DFT results

Within r2SCAN, NiCo2S4 (Fd-3m) is found to have an energy below which phonons contribute half of the electrical resistivity at 77 K of 18 meV.
rhombohedral Ca3Pd2 (R-3, No. 148) was studied in r2SCAN, where its energy below which phonons contribute half of the electrical resistivity at 77 K equals 8.9 meV.
Within r2SCAN, Sc3AlN (Pm-3m) is found to have an energy below which phonons contribute half of the electrical resistivity at 77 K of 25 meV.
HP-LaPtSn was studied in PBEsol with spin–orbit coupling, where its energy below which phonons contribute half of the electrical resistivity at 77 K equals 9.5 meV.
cubic VIr3 (Pm-3m, No. 221) was studied in PBEsol with spin–orbit coupling, where its energy below which phonons contribute half of the electrical resistivity at 77 K equals 18 meV.
Pd5ZnP (P4/mmm) was studied in r2SCAN, where its energy below which phonons contribute half of the electrical resistivity at 77 K equals 9.6 meV.
Within r2SCAN, CuInSn (F-43m) is found to have an energy below which phonons contribute half of the electrical resistivity at 77 K of 11 meV.
tetragonal Sr2PdAu3Al4 (P-4m2, No. 115) was studied in r2SCAN, where its energy below which phonons contribute half of the electrical resistivity at 77 K equals 7.0 meV.